Simulation summary

formula & symmetry & functional & electronic specific heat coefficient C$_{el}$/T [mJ/(mol K²)] \\
\hline
Li1 Ni3 & Pm$\bar{3}$m, No. 221 & PBEsol+DMFT & 30.776 \\